DFT-PBEsol run on LaAuGa2 [R-3m], +3% biaxial strain in the (0001) plane finished: volume = 21.9 Å³/atom
BEEF-vdW run on Pt2Sn3 [P21/m, #11], +1.5% (010) biaxial strain finished: density of states within about 0.2 eV of the Fermi level = 0.397 states/eV per atom, mean in-plane stress, positive in tension = 1.124 GPa